Simulation summary

[r2SCAN+rVV10] Cs₂Co₂PtSe₄ (space group Fmmm): distance to the next valence band of its spin = 0.23 eV
[r2SCAN+U] BaLaCrO₄ (space group I4mm): distance to the next valence band of its spin = 0.04 eV
[r2SCAN+rVV10] Ag₂CuHgCl₆ (space group P1): distance to the next valence band of its spin = 0.02 eV
[r2SCAN meta-GGA] Sr₂HgOsO₆ (space group R3): distance to the next valence band of its spin = 0.01 eV
[r2SCAN meta-GGA] TlCd₃(CO₃)₄ (space group R32): distance to the next valence band of its spin = 0.74 eV
[r2SCAN meta-GGA] Na₄Ce₃NdS₈ (space group R-3m): distance to the next valence band of its spin = 0.00 eV, distance to the valence top of the other spin = 0.04 eV
[r2SCAN meta-GGA] gamma-copper pyrovanadate: distance to the next valence band of its spin = 0.07 eV